- ordered Ge₀.₇₅Si₀.₂₅(0001) surface in P3m1, #156: r2SCAN meta-GGA (remark: may be polar) surface energy σ 1.42 J/m2
- ZrSi/InGaAs₂ (110) interface: r2SCAN meta-GGA interface energy 0.74 J/m2
- ordered Ba₀.₇₅Sr₀.₂₅O in Pm3̄m, #221: HSE06 hybrid DFT computed smallest direct band-gap energy Eg,dir 3.46 eV, computed electronic band gap Eg with SOC included 3.36 eV, computed min. direct gap (incl. SOC) 3.36 eV
- BiGaS₃ in Ama2, #40: r2SCAN and r2SCAN+rVV10 (remark: signs depend on the cell's orientation) 23 component of the linear electro-optic tensor r -3.66 pm/V, 42 component of the linear electro-optic tensor r -2.54 pm/V, 51 component of the linear electro-optic tensor r 1.45 pm/V, 33 component of the linear electro-optic tensor r -0.51 pm/V, 13 component of the linear electro-optic tensor r -0.27 pm/V